First-principles data

HSE06 run on Ge, pair made of a S substitutional and the F interstitial finished: binding energy E_b for (S(Ge)–F(i))[+1] formed from S(Ge)[+2] + F(i)[-1] (positive means attraction) = 1.18 eV, binding energy E_b for (S(Ge)–F(i))[-1] formed from S(Ge)[0] + F(i)[-1] (positive means attraction) = 0.45 eV